niobium tungsten selenide (Nb4WSe10) (R3m) / r2SCAN+rVV10 / net magnetization 0.23 μB/atom
SrLa2 intermetallic, film with its surfaces parallel to the (110) planes, ~8 Å thick, outermost Sr replaced by Ba / PBEsol / work function Φ 2.57 eV
Cs4TlCe3Se8 (R-3m) / r2SCAN+rVV10 / Tl 6s PDOS at E_F (states/eV/Tl atom) 0.98 / Tl 6p PDOS at E_F (states/eV/Tl atom) 0.015 / Ce 5d PDOS at E_F (states/eV/Ce atom) 0.13 / Ce 4f PDOS at E_F (states/eV/Ce atom) 4.91 / Se 4p PDOS at E_F (states/eV/Se atom) 0.20
tungsten rhenium iodide (WRe2I9) (P21/m) / r2SCAN+rVV10 / formation energy from the elements -0.09 eV/atom
platinum tin sulfide (PtSnS) (Pca21) / HLE17 / calculated bandgap 0.25 eV
Cu2ZnGeTe2S2 (Fmm2) / r²SCAN / average phonon frequency of the Cu atoms 121 cm-1 / average phonon frequency of the Zn atoms 130 cm-1 / average phonon frequency of the Ge atoms 183 cm-1 / average phonon frequency of the Te atoms 122 cm-1 / average phonon frequency of the S atoms 247 cm-1
Y3Mg3AuAl2 intermetallic (P-62m) / r²SCAN / atomic volume 23.3 Å3/atom
CsTaSBr4 (C2) / r2SCAN with independent particles and HSE06's gap, at 589 nm / birefringence Δn at 589 nm for a photon energy below the direct gap 0.089 / refractive index at 589 nm (for photon energies below the direct gap) 2.08
magnesium tin zinc oxide (MgSnZn3O5) (Imm2) / SevenNet-l3i5 (machine-learned potential) / min. optical phonon freq. at Γ (imag. as negative) -39.38 cm-1
Hf6SnSi (Pm-3) / r²SCAN / Poisson's ratio (Hill) 0.314 / polycrystalline P-wave velocity 3.883 km s⁻¹ / S-wave velocity of the polycrystalline material 2.021 km s⁻¹ / θ_D^el 245.9 K
LaMnSbO (P4/nmm) / GW (G₀W₀@r2SCAN) / calculated bandgap 1.21 eV
calcium gold aluminum silicide (Ca3AuAl3Si2) (P-62m), (10-10) facet, top layer Ca, then Si / r²SCAN / work function Φ 2.90 eV